First-principles data

| compound | space group | system | method | remark | result |
|---|---|---|---|---|---|
| silver tetrafluoroaurate (110) covered by calcium fluoride (110), lattice match 2 | - | - | r²SCAN+rVV10 | - | work of separation 0.707 J/m²; shortest distance across 2.31 Å; interface dipole 0.0461 eV |
| tantalum(V) nitride (001)/RbErS₂ (0001) heterointerface | - | - | r²SCAN+rVV10 with HSE06 band edges | 4f levels left out | valence offset (film less substrate) -1.93 eV; conduction offset (film less substrate) -2.86 eV |
| ZnGa2SiP4 | I-42m | - | the Wannier-Mott model (on r²SCAN's masses and permittivity) | by the Wannier-Mott model | theoretical binding energy of the exciton that the optical gap counts 0.03 eV |
| Cl6 Hg3 S2 Zr1 | P2₁/c | neutral zirconium vacancy, 48-site supercell, all Δμ = 0 relative to the elemental phases | r2SCAN | doubtful: it includes the strain energy of another functional's geometry | formation energy 12.86 eV |
| MgLuAlO4 | Imma | -1% uniaxial strain along [010] | PBEsol | - | lowest optical phonon at the zone centre (negative if imaginary) 69.40 cm⁻¹; mean electronic relative permittivity 3.630; long-wavelength refractive index (mean over directions) 1.905 |
| Ba1 O6 Pa1 Ta1 | P-31c | - | r2SCAN | - | field gradient Vzz (Ta) 1.91 ×10²¹ V/m²; field gradient's asymmetry (Ta) 0.00; quadrupole coupling size (Ta) 146 MHz; highest NQR line (Ta) 31.3 MHz; field gradient Vzz (O) -0.92 ×10²¹ V/m²; field gradient's asymmetry (O) 0.88 |
| Li13Sn5 | P-3m1 | - | r2SCAN | - | colour CIELAB (L*) 64; colour CIELAB (a*) 5; colour CIELAB (b*) -7; colour CIELAB (C*) 8 |
| tin diselenide (0001) covered by V₆C₅ (0001) | - | - | r²SCAN+rVV10 | this method failed a lab check: work of separation | work of separation 1.96 J/m² |
| InZrSc5Sn | Amm2 | - | r²SCAN+rVV10 | - | theoretical band gap 0.00 eV |
| Sc2MgAg2 | P4/mbm | - | r2SCAN | - | bulk modulus 75 GPa |
| Hg2 Mg1 S3 | Cmc2₁ | electron carriers | r²SCAN with spin–orbit coupling | - | Seebeck coefficient at 300 K (doping 1e+18 per cm³) -260 μV/K; Seebeck coefficient at 300 K (doping 1e+19 per cm³) -99 μV/K; Seebeck coefficient at 300 K (doping 1e+20 per cm³) -28 μV/K |
| CaZn₂As₂ (0001) covered by Gd₂BiO₂ (101) | - | - | r²SCAN+rVV10 | - | shortest distance across 2.00 Å; interface dipole -1.78 eV |
| Cd2 O1 Se1 | I-42d | fluorine substituting for oxygen, defect formation energy minimized over growth conditions | r²SCAN with HSE06 band edges | Its formation energy is below zero at every Fermi level, so either the crystal takes up this defect in bulk, or a competing phase that would limit it isn't listed | formation energy with Fermi level at valence band top (charge +1) -1.06 eV |
| beta-TaRu | - | - | r2SCAN | - | net magnetic moment 0.27 μB per atom |
| Au1 In5 Te8 | C2 | - | r²SCAN and r²SCAN+rVV10 | - | electronic permittivity 10.4; ionic permittivity 3.28; refractive index 3.23; birefringence 0.079; reflectance below the gap 0.278; electronic polarisability 87.9 Å³ per formula unit |
| corundum-type Mg₄Ta₂O₉ | - | oxygen vacancy, Wyckoff 6f, x = 0.29, y = 0, z = 0.25 | HSE06 | further charges may be stable | transition level above valence band (+2/+1) 3.41 eV; transition level below conduction band (+2/+1) 2.63 eV; transition level above valence band (+1/0) 3.89 eV; transition level below conduction band (+1/0) 2.15 eV |